Simulation summary

1. Sc2GeO5 (No. 15), +1% uniaxial strain along [010]: HSE06 electron effective mass m* 0.67 m_e
2. AgTeS2 (No. 31), -1% biaxial strain in the (010) plane: PBEsol strain energy 0.838 meV per atom, average in-plane stress (tensile positive) -0.592 GPa